Compound  Symmetry  System  Method  Remark  Result  experiment
Rh-Ni-Cu-Al compound Rh2NiCuAl4  Amm2, #38  on the lattice of Co2NiCuAl4  PBEsol  -  DOS near EF (about ±0.2 eV) 0.359 states/eV per atom; arithmetic mean of the Voigt and Reuss shear moduli 101.3 GPa; VRH Young's modulus 268.7 GPa; Hill-averaged Poisson ratio 0.326; polycrystalline longitudinal sound velocity 7.141 km s⁻¹; transverse sound velocity vt of the polycrystalline aggregate 3.629 km s⁻¹  -
Ti-Mo-Rh compound Ti8Mo2Rh  C2/m, #12  -  r2SCAN  -  CIELAB lightness L* 79; CIE 1976 a* coordinate 2; yellowness (b*) 2; chroma in the CIE L*a*b* colour space 3  -
rock-salt NaCl  Fm-3m  -  r2SCAN  -  lattice parameter a 5.606 angstrom  a = 5.639 Å (single crystal, equal to 2d of 200 planes)
La2Zn2O5 (lanthanum zinc oxide)  Pnma, #62  Zr-for-La substitution  DD-RSH-CAM  -  (+/-) thermodynamic transition level above the valence band edge 4.03 eV; (+/-) thermodynamic transition level below the conduction band edge 0.69 eV  -
WO3 (tungsten oxide)  P2_1/c, #14  Co at an interstitial site  r²SCAN with HSE06 band edges  further charges may be stable  zero-phonon energy for electron capture at a centre of charge +3 1.78 eV; E_rel (e⁻ capture at q = +3) 0.77 eV; ⟨ħω⟩ (e⁻ capture, initial q = +3) 64 meV; lower bound to the Huang-Rhys S factor for electron capture at a centre in charge state +3 12.1; emission maximum assuming radiative electron capture by a center of charge +3 1.01 eV  -
Zn0.54In0.31Al0.15O1.23 glass  -  -  r²SCAN+rVV10  a learned potential made the glass; this method failed its lab check; its conductivities tend to be low  kAF (T = 600 K) 0.829 W m⁻¹ K⁻¹  -
Te  R-3  holes  r²SCAN + spin-orbit coupling  The undoped crystal's own electrons and holes change the coefficient by 10 μV/K or more up to 10¹⁸ per cm³ at 600 K and up to 10²⁰ at 900 K, and the second set's often at heavier doping and lower temperature too. Those values hang on the gap, and on giving electrons and holes the same relaxation time. r2SCAN usually makes a gap too narrow. HSE06 gives these bands a gap of 0.77 eV  maximum power factor per unit relaxation time (PF/τ) at room temperature 55 ×10¹⁰ W/(m K² s); maximum power factor per unit relaxation time (PF/τ) at 600 K 110 ×10¹⁰ W/(m K² s); maximum power factor per unit relaxation time (PF/τ) at 900 K 140 ×10¹⁰ W/(m K² s)  -
U3TiGe5 (uranium titanium germanide)  P6_3/mcm, #193  (11-20) surface plane  r2SCAN  -  WF 3.37 eV  -